BiTeI (bismuth telluroiodide) (P-3m1, No. 164)
functional: rev-vdW-DF2
interlayer slip barrier (harder-to-shear interface if there are two): 3.22 meV/Å^2